We ran r2SCAN+rVV10 on the (010) facet of orthorhombic BaCaZnP2 (No. 36) (terminated by Ba over P) and found that its surface formation energy is 0.91 J m-2.
We ran r²SCAN on the (01-13) facet of trigonal HfTa2C2 (No. 164) and found that its surface formation energy is 2.49 J m-2.
When the (10-10) surface of Cu2AgSi3P3S3 (P31m) is calculated with r²SCAN, the surface formation energy is 0.57 J m-2.
We ran r²SCAN on the (001) facet of tetragonal HfTaOs4Al2 (No. 123) and found that its surface formation energy is 3.11 J m-2.